Simulation summary

Q: What does HSE06+D3 give for Hf₃S₅Te (#146)?
A: The volume of the unit cell (hexagonal axes) is 662.7 Å³, the number of formula units Z is 3 and the volume per atom is 24.54 Å³.

Q: What does r2SCAN give for Mo₂₄N₁₃ (#6)?
A: The volume of the unit cell (Z = 1) is 435.9 Å³.